crystal & symmetry & system & theory & calculated band-gap energy [eV] \\
\hline
ordered Sr₀.₂₅Ca₀.₇₅S & P4/mmm, no. 123 & uniaxial strain ε = -1.5% along [110] & DD-r2SCANH & 4.1 \\